Computed values

(01-12) LuInO3 surface (R-3); r2SCAN meta-GGA; surface energy: 1.30 J/m2
Sc2Mn3Ru (P63/mmc); r2SCAN meta-GGA; colour CIELAB (L*): 79; colour CIELAB (a*): 1; colour CIELAB (b*): 4; colour CIELAB (C*): 4